DFT results

Crystal & Space group & Method & Result \\
\hline
Ca$_{2}$IrRhGa & C2, #5 & r2SCAN+D3(BJ)-ATM & unit-cell volume (Z = 2) 200.8 Å³; volume per atom 20.08 Å³ \\
BP & P63mc & r2SCAN+rVV10 & unit-cell volume (8 atoms) 92.96 Å³ \\
Ca$_{2}$ErCuH$_{2}$ & P4mm, #99 & r2SCAN meta-GGA & unit-cell volume (Z = 1) 119.2 Å³ \\
NaHgSb & F-43m & r2SCAN meta-GGA & unit-cell volume 334.6 Å³; number of formula units Z 4 \\